Computed values

- KTlTe₅ in Cm, no. 8: r²SCAN+rVV10 DOS at E_F 0.016 per eV per atom
- V₅ZnAl₄ in P4/mmm, no. 123: DFT (r2SCAN) N_3d(E_F) of V in states/(eV·V atom) 0.94, N_3d(E_F) of Zn in states/(eV·Zn atom) 0.010, N_3p(E_F) of Al in states/(eV·Al atom) 0.25
- quartz (SiO₂) in P3₂21, no. 154, (S(O)–Hᵢ) defect complex: PBE0 (remark: the host may rearrange around S_O–H_i(+2)) E(+1/+2) - E_VBM 0.54 eV
- Sr₂Na₂NiO₂Se₂ in I4/mmm, no. 139: DFT (r2SCAN) (remark: doubtful; without LO-TO splitting) highest-frequency Γ mode without LO–TO splitting 419 cm-1
- monolayer WSe2 on Ti(11-20): r²SCAN+rVV10 (remark: the sheet didn't stay whole) unrelaxed W_sep 1.847 J/m², interface distance d 2.309 Å, work function Φ of the contact 3.281 eV, vacuum-level shift ΔE_vac upon sheet adsorption 0.852 eV
- Mn₂Ga₂S₅ in P6₃/mmc, no. 194: rev-vdW-DF2 (remark: not the ground state) magnetic moment per atom 0.93 Bohr magnetons per atom
- Fddd TiGe2(111) on P63mc ZnS(10-10) [4H polytype]: r²SCAN+rVV10 minimum interfacial distance 2.31 Å, interfacial dipole -0.88 eV
- Sc₂Pd₃Ag₃ in P6₃/mmc, no. 194: DFT (r2SCAN) N_3d(E_F) of Sc in states/(eV·Sc atom) 0.66, N_4d(E_F) of Pd in states/(eV·Pd atom) 0.21, N_4d(E_F) of Ag in states/(eV·Ag atom) 0.071
- RuRhTe₄ in P2₁/c, no. 14, neutral Rh(Ru) center, 24 atoms per supercell, pure elements as reference: PET-OMat-S (machine-learned potential) formation energy -0.21 eV
- ZrSe₃ in P2₁/m, no. 11, CB electrons: r²SCAN+SOC (remark: The undoped crystal's own electrons and holes change the coefficient by 10 μV/K or more up to 10¹⁸ per cm³ at 600 K and up to 10¹⁹ at 900 K, and the second set's often at heavier doping and lower temperature too. Those values hang on the gap, and on giving electrons and holes the same relaxation time. r2SCAN usually makes a gap too narrow. HSE06 gives these bands a gap of 0.93 eV) maximum S²σ/τ at 300 K 25 ×10¹⁰ W/(m K² s), maximum S²σ/τ at 600 K 61 ×10¹⁰ W/(m K² s), maximum S²σ/τ at 900 K 110 ×10¹⁰ W/(m K² s)
- WGe2 in Pnma: DFT (r2SCAN) mean on-site force constant Φ_ii of W 302 N/m, mean on-site force constant Φ_ii of Ge 189 N/m
- La3CBi in Pnma, (102) surface: DFT (r2SCAN) surface formation energy 0.76 J/m²
- CaAlO(BO₃) in Ccc2, no. 37, Mg(Al) center: r²SCAN with HSE06 band edges (remark: further charges may be stable) emission FWHM at 300 K for electron capture in charge state 0 0.78 eV
- KAlSeTe in I212121: PET-MAD-S 1.6 (machine-learned potential) frequency of the lowest Γ-point optical mode (negative values denote imaginary frequencies) 43.34 cm-1
- AgSbTeO₆ in P3̄1c, no. 163: DFT (r2SCAN) 1D u_rms(Ag) at 0 K 0.048 Å, 1D u_rms(Sb) at 0 K 0.033 Å, 1D u_rms(Te) at 0 K 0.032 Å, 1D u_rms(O) at 0 K 0.056 Å
- BaPb₈As₆ in R3̄, no. 148: r²SCAN+rVV10 DOS at E_F with SOC 0.09 per eV per atom
- Sn₂NbTe₄ in C2/m, no. 12: DFT (r2SCAN) crystal density 6.290 g cm⁻³, average nearest-neighbor distance ⟨d_NN⟩ 2.890 Å, unit-cell edge length a 16.10 Å, unit-cell edge length b 4.031 Å, c-axis length 7.672 Å, cell angle beta (conventional cell) 116.9 degrees
- HfVB₂ in Amm2, no. 38: DFT (r2SCAN) V_zz(Hf) 4.80 ×10²¹ V/m², (V_xx − V_yy)/V_zz at the Hf site 0.12, Hf quadrupolar coupling constant C_Q (absolute value) 391 MHz, highest-frequency Hf NQR line 83.7 MHz, V_zz(V) 1.28 ×10²¹ V/m², (V_xx − V_yy)/V_zz at the V site 0.65
- LaNi₂AsN in Cmcm, no. 63: DFT (r2SCAN) TCR at 300 K 0.39 % per K, 77 K resistivity 4.8 μΩ-cm, lowest 8 nm nanowire resistivity among the three axes at 300 K 48 μΩ-cm, current-weighted average electron MFP ⟨ℓ⟩ at 300 K 4.3 nm, Drude lifetime τ_D at T = 300 K 13 fs, Wiedemann–Franz estimate of κ_e at T = 300 K 19 W/mK
- Mn₂P₃ in C2/m, no. 12: DFT (r2SCAN) (remark: metallic, and in good metals electrons carry most of the heat) B/G 0.75, speed of sound (longitudinal) 6.47 km s⁻¹, v_t 4.48 km s⁻¹, mean sound speed 4.87 km s⁻¹, Debye temp. 609 K, minimum lattice thermal conductivity 1.5 W/mK
- Sc₂Zr₅O₁₃ in R3, no. 146: DFT (r2SCAN) average phonon frequency of the Sc atoms 256 cm-1, average phonon frequency of the Zr atoms 219 cm-1, average phonon frequency of the O atoms 442 cm-1
- MgTiSiO₅ in Cc, no. 9, absolute temperature 300 K: DFT (r2SCAN) grain-interior phonon thermal conductivity parallel to a at 100 nm grain size 3.0 W/mK, κ_L along b in a single 100 nm grain 3.8 W/mK, c-axis κ_ph within one 100 nm crystallite 3.1 W/mK
- TmZr₂Sn in Cmcm, no. 63: DFT (r2SCAN) compression modulus 82 GPa
- wurtz-stannite AgCd₂GaS₄: DFT (r2SCAN) thermal expansion contribution to the band gap temperature coefficient at 300 K -0.08 meV/K, implicit (lattice dilation) part of the zero-point bandgap correction -15 meV, implicit (lattice dilation) shift of E_g at 300 K from its static-lattice value -29 meV
- Sr5SeS4 in C2/m, S vacancy, site 4i at 0.4 0 0.1, in the growth that favours it most: r²SCAN+rVV10 with HSE06 band edges (remark: further charges may be stable) formation energy at the VBM for charge state +2 -3.79 eV, formation energy at the VBM for charge state +1 -2.31 eV, formation energy at the VBM for charge state 0 0.46 eV
- CrCu₅ in Cmmm, no. 65, in the CrRh₅ lattice: PET-OMat-S (machine-learned potential) frequency of the lowest Γ-point optical mode (negative values denote imaginary frequencies) 117.5 cm-1
- BaAu₄Ga in C2/m, no. 12: DFT (r2SCAN) DOS at E_F with SOC 0.37 per eV per atom
- Yb₂Ni₂₁B₆ in Fm3̄m, no. 225: DFT (r2SCAN) Yb-site μ_spin magnitude (incl. SOC) 0.40 μB, total m_s (with SOC) 2.20 μB per formula unit
- SrLa₃Ti₄O₁₂ in P1, no. 1: r²SCAN+U V_zz(Sr) -4.71 ×10²¹ V/m², (V_xx − V_yy)/V_zz at the Sr site 0.45, Sr quadrupolar coupling constant C_Q (absolute value) 34.7 MHz, highest-frequency Sr NQR line 5.69 MHz
- Sc(TeO₃)F in Pnna, no. 52: DFT (r2SCAN) frequency of the strongest IR mode 409 cm-1, intensity of the strongest IR band 835 km/mol, total IR intensity 5186 km/mol, highest polar longitudinal optical phonon frequency 839 cm-1
- Sc₂HfZr in R3m, no. 160: DFT (r2SCAN) imaginary part of the interband dielectric function at 3 eV 13, imaginary part of the interband dielectric function at 5 eV 6.1
- La₂CuAu₄Al₃ in P4̄m2, no. 115: DFT (r2SCAN) small-sphere absorption in water over the 400–700 nm range 25 μm²/μm³, small-sphere absorption in water over the 700–1350 nm range 5.2 μm²/μm³